| crystal | symmetry | case | method | remark | surface energy σ [J m⁻²] |
|---|---|---|---|---|---|
| Mg₆GeN₂Se | Fm3̄m, #225 | (100) face | r²SCAN | may be polar | 1.18 |